Simulation summary

## Ag4Br3I in I-42m
r²SCAN results
mean electronic relative permittivity: 4.159
long-wavelength refractive index (mean over directions): 2.039